Calculated properties

HSE06 run on HgMg2SeSTe [Cm] finished: directional harmonic mean hole mass ⟨1/mh*⟩⁻¹ = 0.269 m₀, energy of mixing ΔE_mix (reference states: HgMg2Se2Te and HgMg2S2Te, both in space group P3m1) = -1.505 meV atom⁻¹
HLE16 run on CsAlAsH [No. 156] finished: directional harmonic mean hole mass ⟨1/mh*⟩⁻¹ = 1.674 m₀
TASK run on AgScS2 [No. 122] (remark: doubtful) finished: directional harmonic mean hole mass ⟨1/mh*⟩⁻¹ = 1.561 m₀
LDA run on MgSbS2Br [No. 12] finished: directional harmonic mean hole mass ⟨1/mh*⟩⁻¹ = 1.640 m₀
SG4 run on Xe [P63/mmc] finished: directional harmonic mean hole mass ⟨1/mh*⟩⁻¹ = 2.347 m₀
AK13 run on RbAgC2 [P42/mmc] (remark: doubtful) finished: directional harmonic mean hole mass ⟨1/mh*⟩⁻¹ = 1.423 m₀
PBEsol run on K2Cu2STe [Amm2], on the lattice of Rb2Cu2STe finished: directional harmonic mean hole mass ⟨1/mh*⟩⁻¹ = 0.534 m₀
PBEsol run on ordered ZnS0.25Te0.75 [No. 156] finished: directional harmonic mean hole mass ⟨1/mh*⟩⁻¹ = 0.217 m₀
r²SCAN run on CdAl4P4S [Cm] finished: directional harmonic mean hole mass ⟨1/mh*⟩⁻¹ = 0.433 m₀, median optical excitation energy = 5.381 eV
BEEF-vdW run on YSc6GaN8 [No. 65] finished: directional harmonic mean hole mass ⟨1/mh*⟩⁻¹ = 0.365 m₀
BEEF-vdW run on K6B2AsP3 [P1] finished: directional harmonic mean hole mass ⟨1/mh*⟩⁻¹ = 1.205 m₀, energy of mixing ΔE_mix (reference states: K3BP2 and K3BAs2, both in space group C2/c) = 0.543 meV atom⁻¹
LDA run on Rb2KTlI4 [No. 10] (remark: doubtful) finished: directional harmonic mean hole mass ⟨1/mh*⟩⁻¹ = 1.227 m₀
HLE16 run on KBa2O6I [No. 148] (remark: doubtful: the cell's symmetry or starting geometry may have kept it from a lower structure) finished: directional harmonic mean hole mass ⟨1/mh*⟩⁻¹ = 3.476 m₀
TASK run on Cu3TaS3Se [No. 160] finished: directional harmonic mean hole mass ⟨1/mh*⟩⁻¹ = 0.832 m₀
PBEsol run on ordered GaTa0.25Nb0.75O4 [No. 5] (remark: doubtful) finished: directional harmonic mean hole mass ⟨1/mh*⟩⁻¹ = 2.091 m₀
PBEsol run on Ca2MoO5 [No. 5] (remark: doubtful) finished: directional harmonic mean hole mass ⟨1/mh*⟩⁻¹ = 2.366 m₀